Calculated properties

LDA run on AlTaO4 (space group P2/c) finished: unit cell volume = 117.7 Å³, number of atoms in the cell = 12
BLYP run on Li2CuVS4 (space group P-42m) finished: unit cell volume (8 atoms) = 205.1 Å³, volume per atom = 25.64 Å³
r²SCAN run on monoclinic CuIrO3 (space group P2/m) finished: unit cell volume = 770.7 Å³, number of formula units Z = 14
r2SCAN+rVV10 run on orthorhombic BiAuSc2O6 (space group Imma) finished: unit cell volume (Z = 4) = 524.0 Å³
WC run on zincblende cadmium selenide finished: unit cell volume = 226.4 Å³, number of formula units Z = 4, volume per atom = 28.30 Å³
PBEsol run on γ-tin nitride finished: unit cell volume = 739.3 Å³, number of atoms in the cell = 56
HSE06 run on tetragonal Cs2MgGeS4 (space group I-42m) finished: unit cell volume (Z = 2) = 469.7 Å³
r2SCAN+U run on InMoO3 (space group P-1) finished: unit cell volume (Z = 4) = 267.2 Å³, volume per atom = 13.36 Å³
PBEsol run on 2H-barium manganite (space group P6_3/mmc) (remark: not the ground state) finished: unit cell volume = 135.1 Å³, number of atoms in the cell = 10
revPBE+D3(BJ) run on tetragonal Ba3Ca3AlBiO2 (space group P-4m2) finished: unit cell volume (Z = 1) = 275.5 Å³
r²SCAN run on orthorhombic CuZr2N3 (space group Immm) finished: unit cell volume (Z = 2) = 145.2 Å³, volume per atom = 12.10 Å³
r2SCAN, at 300 K with vibrations run on CeRhIn5 (space group P4/mmm) finished: unit cell volume = 167.5 Å³, number of atoms in the cell = 7, volume per atom = 23.93 Å³